Calculations on Bi3InTe6 (bismuth indium telluride) (R3m) with r²SCAN+rVV10 yield a volume of the conventional unit cell (hexagonal axes, 30 atoms) of 1021 Å³.
Calculations on NiFeSe2 (nickel iron selenide) (Pmma) with r²SCAN+rVV10 yield a volume of the conventional unit cell of 134.7 Å³, a number of atoms in the cell of 8 and a volume per atom of 16.84 Å³.
Calculations on Zr2Ti2C3 (zirconium titanium carbide) (C2/m) with PET-OMAD-S (machine-learned potential) yield a volume of the conventional unit cell (14 atoms) of 183.8 Å³ and a volume per atom of 13.13 Å³.
With SevenNet-l3i5+D3(BJ) (machine-learned potential), we obtain for AuInO2 (gold indium oxide) (R-3m) a volume of the conventional unit cell (hexagonal axes, Z = 3) of 180.7 Å³.
With PBE, we obtain for FeAgOTe (R3m) (remark: not the ground state) a volume of the conventional unit cell (hexagonal axes) of 235.9 Å³ and a number of formula units Z of 3.
With r2SCAN, we obtain for the Pd-Ni-Sn compound PdNiSn4 (P4/mmm) a volume of the conventional unit cell (6 atoms) of 128.6 Å³ and a volume per atom of 21.44 Å³.
Calculations on Zr2HfTiO8 (zirconium hafnium titanium oxide) (Immm) with MACE-MPA-0 (machine-learned potential) yield a volume of the conventional unit cell of 300.5 Å³ and a number of formula units Z of 2.
Calculations on Hf3ZrV4Ge4 (hafnium zirconium vanadium germanide) (I4mm) with PET-OMat-S (machine-learned potential) yield a volume of the conventional unit cell of 401.6 Å³ and a number of atoms in the cell of 24.
Calculations on In5P3Sb2 (Cm) with PET-MAD-S 1.6 (machine-learned potential) yield a volume of the conventional unit cell of 581.3 Å³ and a number of formula units Z of 2.
Calculations on ScMo3B8 (P6/mmm) with r2SCAN yield a volume of the conventional unit cell (12 atoms) of 106.8 Å³ and a volume per atom of 8.900 Å³.
With PBE+D3(BJ), we obtain for PbSnI6 (lead tin iodide) (R3) a volume of the conventional unit cell (hexagonal axes, Z = 3) of 978.2 Å³ and a volume per atom of 40.76 Å³.
With PBEsol, we obtain for Hf3Ir (Pm-3n) a volume of the conventional unit cell (Z = 2) of 148.8 Å³ and a volume per atom of 18.60 Å³.
Calculations on Sn3Rh2IrMn3Ti3 (Imm2) with PET-OMat-S (machine-learned potential) yield a volume of the conventional unit cell of 361.2 Å³ and a number of formula units Z of 2.
With HSE06, we obtain for NbVC (niobium vanadium carbide) (P21/m) a volume of the conventional unit cell (Z = 2) of 73.86 Å³.
Calculations on S (P3221) with optB88-vdW yield a volume of the conventional unit cell of 72.68 Å³, a number of atoms in the cell of 3 and a volume per atom of 24.23 Å³.
With HISS, we obtain for chalcopyrite BeGeAs2 a volume of the conventional unit cell of 311.3 Å³ and a number of formula units Z of 4.